DFT results

TaPt3 (Pmmn), (010) surface, ending in half a plane of TaPt over 2 Pt / DFT (r2SCAN) / electron work function: 4.64 eV
HfWSi (Pnma), (001) surface / DFT (r2SCAN) / electron work function: 4.35 eV
Ga₂PAs, (0001) surface slab, about 13 Å thick, with In for the outermost Ga / DFT (r2SCAN) / electron work function: 4.74 eV
NiIrCuGa (F-43m), (110) surface, ending in NiIrCuGa over NiIrCuGa / DFT (r2SCAN) / electron work function: 4.98 eV
Pt₅ZnP (P4/mmm, no. 123), (113) surface plane / DFT (r2SCAN) / electron work function: 5.30 eV
NaHf₃N₄ (P6₃/mmc, no. 194), (0001) surface plane / DFT (r2SCAN) / electron work function: 2.20 eV
MgBeSn₂P₄ (I-4, no. 82), (112) surface plane, 2 P (out of 3 P) termination above MgBeSn₂ / DFT (r2SCAN) / electron work function: 5.18 eV
Li₄Ce₃Ge₄ (Immm, no. 71), (001) surface plane, 2 Li termination above Ge / DFT (r2SCAN) / electron work function: 3.09 eV
TiTaSe (P4/nmm, no. 129), (001) surface plane / vdW-DF-cx / electron work function: 4.37 eV
Pr₁₂MgNi₆ (Im-3, no. 204), (100) surface plane, no spin / DFT (r2SCAN) / electron work function: 2.91 eV
YCu₃P₂ (C2/m, no. 12), (001) surface plane, 19.0 Å film / DFT-PBEsol / electron work function: 2.60 eV
Th2C3 (I-43d), (110) surface / DFT (r2SCAN) / electron work function: 3.13 eV
HfZn₃ (P6₃/mmc, no. 194), (21-30) surface plane / r²SCAN+rVV10 / electron work function: 4.54 eV
NdZnGa₃ (I-4m2, no. 119), (110) surface plane / DFT (r2SCAN) / electron work function: 3.96 eV
α-TiPd, (100) surface plane, 9.1 Å film / DFT-PBEsol / electron work function: 4.30 eV
SrPt₂Zn₄ (P4₂/mnm, no. 136), (100) surface plane, 11.5 Å film / GAM / electron work function: 3.88 eV
MgLaZnIn (F-43m, no. 216), (110) surface plane, 12.8 Å film / r²SCAN+SOC / electron work function: 3.74 eV
YNiCu₄ (P-6m2, no. 187), (10-11) surface plane, a half-occupied layer of Cu termination above YCu₂ / DFT (r2SCAN) / electron work function: 3.71 eV
MnCu₄In (P6₃mc, no. 186), (10-10) surface plane / DFT (r2SCAN) / electron work function: 4.42 eV
Rh3IrGe4 (Pm), (001) surface, ending in Ge over Ir / DFT (r2SCAN) / electron work function: 4.65 eV
BaAuGa (P2₁3, no. 198), (201) surface plane, Au termination above Au and BaGa / DFT (r2SCAN) / electron work function: 2.98 eV
Er₂Mo₂C₃ (C2/m, no. 12), (100) surface plane, C termination above Er / DFT (r2SCAN) / electron work function: 5.11 eV
CrB-type yttrium monosilicide, (010) surface plane / DFT (r2SCAN) / electron work function: 2.32 eV
GdPd₂Ag (P4/mmm, no. 123), (111) surface plane / DFT (r2SCAN) / electron work function: 3.95 eV
CoV2Se4 (C2/m), (001) surface, ending in Se over half a plane of Co and V / DFT (r2SCAN) / electron work function: 5.52 eV
titanium diphosphide (Pnma, no. 62), (011) surface plane / DFT (r2SCAN) / electron work function: 4.93 eV
B2 ruthenium monosilicide, (100) surface plane / DFT (r2SCAN) / electron work function: 4.67 eV
CdSnGeAsP (P1, no. 1), (010) surface plane, Cd termination above As / DFT (r2SCAN) / electron work function: 4.11 eV
MgPt₂Ga₂ (P-3m1, no. 164), (0001) surface plane / DFT (r2SCAN) / electron work function: 4.90 eV
HfPdAu2 (Pmmn), (001) surface, 15.0 Å film / DFT (LDA) / electron work function: 4.93 eV
Mg₂Ir₂Ge (Immm, no. 71), (011) surface plane, Ge termination above Ir / DFT (r2SCAN) / electron work function: 4.34 eV
CuZnAs (F-43m, no. 216), (110) surface plane, 10.1 Å film / DFT-PBEsol / electron work function: 4.74 eV